[r2SCAN+rVV10] BaGa₂SiSe₆ (P1, triclinic): isochoric heat capacity C_V at T = 50 K = 96 J/(mol K), isochoric heat capacity C_V at T = 100 K = 163 J/(mol K), isochoric heat capacity C_V at T = 200 K = 215 J/(mol K), isochoric heat capacity C_V at T = 298 K = 232 J/(mol K), isochoric heat capacity C_V at T = 600 K = 245 J/(mol K), isochoric heat capacity C_V at T = 1000 K = 248 J/(mol K)
[r²SCAN] amorphous Co82Nb18 (remark: a learned potential made the glass): vibrational entropy S_vib at room temperature = 3.69 k_B per atom, energy of zero-point motion = 34.9 meV per atom
[r²SCAN] CaMgSnO₄ (Imma, orthorhombic): phonon entropy at 50 K = 6.3 J/(mol K), phonon entropy at 100 K = 25.9 J/(mol K), phonon entropy at 200 K = 78.4 J/(mol K), phonon entropy at 298 K = 127.4 J/(mol K), phonon entropy at 600 K = 233.1 J/(mol K), phonon entropy at 1000 K = 318.5 J/(mol K)
[r2SCAN+rVV10] La6Au2NS (P21/c): distance to the convex hull = 36 meV per atom, E_coh = 5.25 eV/atom, electronic DOS g(E_F) = 0.78 per eV per atom, bare Sommerfeld coefficient = 18.4 mJ/(mol K²), density = 7.63 g/cm3, energy of formation including the spin-orbit interaction = -1.177 eV/atom